molybdenum diselenide (MoSe2) (space group No. 187)
functional: r2SCAN+rVV10
cell volume per atom: 21 Å³/atom

TiTa2Mo5 (space group No. 139)
functional: GGA-PBEsol
cell volume per atom: 16 Å³/atom